* Sr2CuGe [P21/m, monoclinic]: r²SCAN (remark: metallic, and in good metals electrons carry most of the heat) bulk over shear modulus 1.55, longitudinal sound speed 3.54 km/s, transverse sound speed 2.08 km/s, mean sound speed 2.31 km/s, Debye temperature 223 K, minimum lattice thermal conductivity 0.45 W/(m K)
* FeNi4 [I4/m, tetragonal]: MACE-MPA-0 (machine-learned potential) bulk modulus 202 GPa